1. MgZn5Ga2 (Immm): r2SCAN electric field gradient V_zz at Mg 0.73 ×10²¹ V/m², magnesium electric field gradient (EFG) asymmetry parameter 0.27, absolute value of eQV_zz/h at the magnesium nucleus 3.52 MHz, highest-frequency Mg NQR line 1.04 MHz, electric field gradient V_zz at Ga -3.71 ×10²¹ V/m², gallium electric field gradient (EFG) asymmetry parameter 0.76